DFT results

1. Ag2CuTaTe4 (P-42m): PET-OMat-S (machine-learned potential) cell volume V (8 atoms) 252.1 Å³